Calculated properties

Rb2PbMgBr6 (P21/c) by r2SCAN+rVV10 -> hull distance 22 meV per atom, cohesive energy (E_coh) 3.18 eV/atom, mass density 4.41 g/cm3, formation energy E_f calculated with spin–orbit coupling (SOC) -1.601 eV/atom
Cs3As2Cl9 (P-3m1) by r2SCAN+rVV10 -> hull distance 0.0 meV per atom, cohesive energy (E_coh) 3.05 eV/atom, mass density 3.49 g/cm3
RbInAs2O7 (P-1) by r²SCAN -> hull distance 0.0 meV per atom, cohesive energy (E_coh) 4.28 eV/atom, mass density 4.42 g/cm3 [measured: density = 4.47 g/cm³ (triclinic, single crystal, calculated from unit cell, X-ray)]
LiYCdCl6 (P-31c) by r2SCAN+rVV10 -> hull distance 28 meV per atom, cohesive energy (E_coh) 3.81 eV/atom, mass density 3.21 g/cm3
Cs2TaClF6 (C2/m) by r²SCAN -> hull distance 38 meV per atom, cohesive energy (E_coh) 4.83 eV/atom, mass density 4.36 g/cm3, formation energy E_f calculated with spin–orbit coupling (SOC) -3.239 eV/atom
MgTe (Pmmn) by r2SCAN+rVV10 -> hull distance 75 meV per atom, cohesive energy (E_coh) 3.11 eV/atom, mass density 3.60 g/cm3, formation energy E_f calculated with spin–orbit coupling (SOC) -0.945 eV/atom [measured: MgTe (hexagonal, P63mc): density = 3.86 g/cm³; MgTe (phase not stated): cohesive energy = 571 kJ/mol (heats of formation), formation enthalpy = -209.3 kJ/mol (298.15 K)]
Cs2PbCuCl5 (Cmc21) by r2SCAN+rVV10 -> hull distance 39 meV per atom, cohesive energy (E_coh) 3.36 eV/atom, mass density 4.31 g/cm3, formation energy E_f calculated with spin–orbit coupling (SOC) -1.622 eV/atom
C10H12I8N2Te (C2/c) by r2SCAN+rVV10 -> hull distance 137 meV per atom, cohesive energy (E_coh) 4.01 eV/atom, mass density 3.39 g/cm3, formation energy E_f calculated with spin–orbit coupling (SOC) -0.103 eV/atom